Simulation summary

Within r²SCAN, the (10-11) face of Nb2CN [P63/mmc, hexagonal] is found to have a surface energy of 2.16 J/m2.